Calculated properties

r2SCAN gives TaW<sub>6</sub>Mo (space group P4/mmm) a tantalum 5d density of states at the Fermi energy per eV per tantalum atom of 0.26, a tungsten 5d density of states at the Fermi energy per eV per tungsten atom of 0.28 and a molybdenum 4d density of states at the Fermi energy per eV per molybdenum atom of 0.29.
r2SCAN gives LiYbGaF<sub>6</sub> (space group P-31c) an ytterbium 5d density of states at the Fermi energy per eV per ytterbium atom of 0.00, an ytterbium 4f density of states at the Fermi energy per eV per ytterbium atom of 2.99, a gallium 4s density of states at the Fermi energy per eV per gallium atom of 0.004, a gallium 4p density of states at the Fermi energy per eV per gallium atom of 0.001 and a fluorine 2p density of states at the Fermi energy per eV per fluorine atom of 0.002.
r2SCAN gives Hf<sub>2</sub>FeCo<sub>2</sub>IrAl<sub>2</sub> (space group P-4m2) a hafnium 5d density of states at the Fermi energy per eV per hafnium atom of 0.19, an iron 3d density of states at the Fermi energy per eV per iron atom of 0.42, a cobalt 3d density of states at the Fermi energy per eV per cobalt atom of 0.24, an iridium 5d density of states at the Fermi energy per eV per iridium atom of 0.18 and an aluminum 3p density of states at the Fermi energy per eV per aluminum atom of 0.15.
r2SCAN gives Nb<sub>3</sub>Au<sub>2</sub> (space group I4/mmm) a niobium 4d density of states at the Fermi energy per eV per niobium atom of 0.71 and a gold 5d density of states at the Fermi energy per eV per gold atom of 0.14.
r2SCAN gives CaIn<sub>2</sub>N<sub>2</sub> (space group R-3m) a calcium 3d density of states at the Fermi energy per eV per calcium atom of 0.001, an indium 5s density of states at the Fermi energy per eV per indium atom of 0.003, an indium 5p density of states at the Fermi energy per eV per indium atom of 0.004 and a nitrogen 2p density of states at the Fermi energy per eV per nitrogen atom of 0.003.
r2SCAN predicts that Pd<sub>6</sub>PtZn (space group P4/mmm) has a palladium 4d density of states at the Fermi energy per eV per palladium atom of 1.34, a platinum 5d density of states at the Fermi energy per eV per platinum atom of 1.76 and a zinc 3d density of states at the Fermi energy per eV per zinc atom of 0.010.
r2SCAN gives Sr2Ni2Ir (space group C2/c) a strontium 4d density of states at the Fermi energy per eV per strontium atom of 0.21, a nickel 3d density of states at the Fermi energy per eV per nickel atom of 0.54 and an iridium 5d density of states at the Fermi energy per eV per iridium atom of 0.62.
r2SCAN gives Y<sub>4</sub>AgSe<sub>3</sub> (space group Cmmm) a silver 4d density of states at the Fermi energy per eV per silver atom of 0.051, an yttrium 4d density of states at the Fermi energy per eV per yttrium atom of 0.99 and a selenium 4p density of states at the Fermi energy per eV per selenium atom of 0.10.
r2SCAN predicts that Ti<sub>6</sub>CoZn (space group I4/mmm) has a titanium 3d density of states at the Fermi energy per eV per titanium atom of 0.80, a cobalt 3d density of states at the Fermi energy per eV per cobalt atom of 0.21 and a zinc 3d density of states at the Fermi energy per eV per zinc atom of 0.011.
r2SCAN predicts that La<sub>2</sub>Ni<sub>4</sub>GeP<sub>3</sub> (space group P-4m2) has a lanthanum 5d density of states at the Fermi energy per eV per lanthanum atom of 0.41, a lanthanum 4f density of states at the Fermi energy per eV per lanthanum atom of 0.091, a nickel 3d density of states at the Fermi energy per eV per nickel atom of 0.62, a germanium 4s density of states at the Fermi energy per eV per germanium atom of 0.092, a germanium 4p density of states at the Fermi energy per eV per germanium atom of 0.24 and a phosphorus 3p density of states at the Fermi energy per eV per phosphorus atom of 0.33.
r²SCAN+rVV10 gives Ba<sub>4</sub>RhAgZn<sub>2</sub> (space group P-6m2) a barium 5d density of states at the Fermi energy per eV per barium atom of 0.84, a rhodium 4d density of states at the Fermi energy per eV per rhodium atom of 0.47, a silver 4d density of states at the Fermi energy per eV per silver atom of 0.029 and a zinc 3d density of states at the Fermi energy per eV per zinc atom of 0.006.
r2SCAN predicts that YZnGa<sub>2</sub> (space group Cmcm) has an yttrium 4d density of states at the Fermi energy per eV per yttrium atom of 0.62, a zinc 3d density of states at the Fermi energy per eV per zinc atom of 0.016, a gallium 4s density of states at the Fermi energy per eV per gallium atom of 0.061 and a gallium 4p density of states at the Fermi energy per eV per gallium atom of 0.26.